Simulation summary

a face-centered cubic gold(111)/orthorhombic TlAgTe(001) junction was studied in r2SCAN+rVV10, where its shortest distance across the interface equals 2.83 Å and its interfacial dipole energy equals 1.23 eV.